Calculated properties

## CdNiF4 in Cmmm, orthorhombic
DFT-HSE06 results
sizes of the largest moments within atomic spheres (Ni): 1.76 μB

## Fr3CoF6 in P-1, triclinic
DFT-HSE06 results
sizes of the largest moments within atomic spheres (Co): 3.21 μB
sizes of the largest moments within atomic spheres (F): 0.12 μB

## K2ZnMnF6 in Fm-3m
DFT-HSE06 results
sizes of the largest moments within atomic spheres (Mn): 4.25 μB

## Cr(SO4)F in P-1, triclinic
DFT-HSE06 results
sizes of the largest moments within atomic spheres (Cr): 2.42 μB